DFT results

When HfMo2N3 [#182] is calculated with DFT-PBEsol, the unit cell volume (Z = 2) is 124.6 Å³ and the volume per atom is 10.38 Å³.
When Ga3Sb2N [#36] is calculated with PET-OMAD-S (machine-learned potential), the unit cell volume is 503.1 Å³ and the number of formula units Z is 4.
We ran DFT (r2SCAN) on W5MnIr6 [#25] and found that its unit cell volume (12 atoms) is 176.8 Å³.
We ran LAK on D023 zirconium trialuminide [#139] and found that its unit cell volume is 280.3 Å³ and its number of atoms in the cell is 16.